Simulation summary

We ran PET-OMat-S (machine-learned potential) on TiWSi4 in F222 and found that its volume of the unit cell is 332.9 Å³ and its number of atoms in the cell is 24.

When Mn2FePd3 in Cmmm is calculated with DFT-LDA, the cell volume (12 atoms) is 158.8 Å³.